Computed values

Compound & Space group & Theory & Excess of the least direct gap over the band gap by DD-r2SCANH [eV] \\
\hline
CsGaS3 & P21/c & DD-r2SCANH with spin-orbit coupling & 0.04 \\
Cu2ZnSiSe2S2 & Pc & DD-r2SCANH with spin-orbit coupling & 0.00 \\
SrPtH3 & C2/c & DD-r2SCANH with spin-orbit coupling & 0.11 \\